{"formula": "tetragonal SrRu2GeAs", "sg": "I4mm", "case": "(001) biaxial strain, ε_∥ = +3%, ε_⊥ = 0", "xc": "SCAN", "density of electronic states g(E) within roughly 0.2 eV on either side of the Fermi level [states/eV per atom]": 0.488}
{"formula": "Ta3W", "sg": "R-3m", "xc": "HSE06", "density of electronic states g(E) within roughly 0.2 eV on either side of the Fermi level [states/eV per atom]": 0.829, "avg. Fermi velocity v_F [10⁵ m/s]": 6.845}